Calculated properties

| Formula | Symmetry | Theory | Result |
|---|---|---|---|
| Pu3Sc3LiS8 | R-3m, No. 166 | r2SCAN | shortest Sc–S distance 2.61 angstrom; shortest Li–S distance 2.66 angstrom; shortest Pu–S distance 2.77 angstrom |
| C17H12Cl2N2O2Pb | P-1 | r²SCAN+rVV10 | shortest H–C distance 1.08 angstrom; shortest C–O distance 1.26 angstrom; shortest N–C distance 1.34 angstrom; nearest-neighbour C–C distance 1.38 angstrom; shortest C–Cl distance 1.74 angstrom; shortest H–Cl distance 2.43 angstrom |
| AlCsP2Se7 | C2, No. 5 | r²SCAN+rVV10 | shortest P–Se distance 2.18 angstrom; shortest Al–Se distance 2.55 angstrom; shortest Cs–Se distance 3.60 angstrom |
| In2ScY | Pmmm, No. 47 | r2SCAN | nearest-neighbour In–In distance 3.13 angstrom; shortest Sc–In distance 3.14 angstrom; shortest Y–In distance 3.28 angstrom |
| TaSrF6 | R-3m, No. 166 | r2SCAN | shortest Ta–F distance 1.98 angstrom; shortest Sr–F distance 2.41 angstrom |
| PaTlCl6 | C2/m, No. 12 | r²SCAN+rVV10 | shortest Pa–Cl distance 2.55 angstrom; shortest Tl–Cl distance 3.31 angstrom |
| Li12Na2KCsSi4O16 | I4/m, No. 87 | r2SCAN | shortest Si–O distance 1.63 angstrom; shortest Li–O distance 1.90 angstrom; shortest Na–O distance 2.49 angstrom; shortest K–O distance 2.85 angstrom; shortest Cs–O distance 3.08 angstrom |
| RuCrAs | Pnma, No. 62 | r2SCAN | shortest Ru–As distance 2.39 angstrom; shortest Cr–As distance 2.64 angstrom |
| InPd8Mg2 | C2/m, No. 12 | r2SCAN | shortest Mg–Pd distance 2.68 angstrom; nearest-neighbour Pd–Pd distance 2.72 angstrom; shortest Pd–In distance 2.74 angstrom |
| Cd3Cs2F8 | C2/m, No. 12 | r2SCAN | shortest Cd–F distance 2.21 angstrom; shortest Cs–F distance 2.88 angstrom |
| Ir2NiW | I4/mmm, No. 139 | r2SCAN | shortest Ni–Ir distance 2.67 angstrom; shortest W–Ir distance 2.67 angstrom |
| SrYGe3 | Cmcm | r2SCAN | nearest-neighbour Ge–Ge distance 2.47 angstrom; shortest Y–Ge distance 2.93 angstrom; shortest Sr–Ge distance 3.29 angstrom |
| Co2VTaGe2 | Pm, No. 6 | r2SCAN | shortest Co–Ge distance 2.34 angstrom; shortest V–Co distance 2.34 angstrom; shortest Ta–Co distance 2.43 angstrom |
| MgBaAsH | P3m1, No. 156 | r2SCAN | shortest Mg–H distance 1.92 angstrom; shortest Ba–H distance 2.64 angstrom; shortest Mg–As distance 2.64 angstrom |
| Zr2TiBi | P4/mmm | r2SCAN | shortest Zr–Ti distance 3.08 angstrom; shortest Zr–Bi distance 3.10 angstrom |
| AuPdNb6 | Cmmm, No. 65 | r2SCAN | shortest Nb–Pd distance 2.80 angstrom; nearest-neighbour Nb–Nb distance 2.82 angstrom; shortest Nb–Au distance 2.83 angstrom |
| Ga2PoSe4 | I4/m, No. 87 | r²SCAN+rVV10 | shortest Ga–Se distance 2.43 angstrom; shortest Po–Se distance 2.89 angstrom |
| Pb3Y5 | P63/mcm, No. 193 | r2SCAN | shortest Y–Pb distance 3.10 angstrom |
| FeMnLaSrO6 | Cm, No. 8 | r²SCAN+U | shortest Mn–O distance 1.90 angstrom; shortest Fe–O distance 1.98 angstrom; shortest La–O distance 2.46 angstrom; shortest Sr–O distance 2.51 angstrom |
| GaPd8Mg2 | C2/m, No. 12 | r2SCAN | shortest Pd–Ga distance 2.57 angstrom; shortest Mg–Pd distance 2.65 angstrom |
| Cu2AgF8 | I222, No. 23 | r2SCAN | shortest Cu–F distance 1.76 angstrom; shortest Ag–F distance 2.17 angstrom |
| InPd9Ti2 | P4/mmm, No. 123 | r2SCAN | shortest Ti–Pd distance 2.69 angstrom; nearest-neighbour Pd–Pd distance 2.73 angstrom; shortest Pd–In distance 2.78 angstrom |
| Ga2NaKCl8 | R-3, No. 148 | r²SCAN+rVV10 | shortest Ga–Cl distance 2.18 angstrom; shortest Na–Cl distance 2.79 angstrom; shortest K–Cl distance 3.49 angstrom |
| Zn6NbSc2 | P6/mmm, No. 191 | r2SCAN | nearest-neighbour Zn–Zn distance 2.44 angstrom; shortest Nb–Zn distance 2.89 angstrom; shortest Sc–Zn distance 2.92 angstrom |
| AgKF5 | C2/m, No. 12 | r2SCAN | shortest Ag–F distance 1.91 angstrom; shortest K–F distance 2.75 angstrom |
| potassium tetracyanocuprate(I) | R3c, No. 161 | r2SCAN | shortest C–N distance 1.17 angstrom; shortest Cu–C distance 1.93 angstrom; shortest K–N distance 2.80 angstrom |
| CuCr2Te4 | Fd-3m | r²SCAN+rVV10 | shortest Cu–Te distance 2.53 angstrom; shortest Cr–Te distance 2.72 angstrom |
| Na4ScIn3S8 | R-3m | r2SCAN | shortest Sc–S distance 2.62 angstrom; shortest In–S distance 2.63 angstrom; shortest Na–S distance 2.87 angstrom |
| Bi3Rh2La | Pmc21, No. 26 | r2SCAN | shortest Rh–Bi distance 2.76 angstrom; shortest La–Rh distance 2.78 angstrom |
| ZrNb3 | Cmcm | r2SCAN | nearest-neighbour Nb–Nb distance 2.80 angstrom; shortest Zr–Nb distance 2.95 angstrom |
| neptunium disilicide | I41/amd, No. 141 | r2SCAN | nearest-neighbour Si–Si distance 2.33 angstrom; shortest Np–Si distance 3.07 angstrom |
| Zn6Pt3La2 | P-62m, No. 189 | r2SCAN | nearest-neighbour Zn–Zn distance 2.52 angstrom; shortest Pt–Zn distance 2.56 angstrom; shortest La–Pt distance 3.13 angstrom |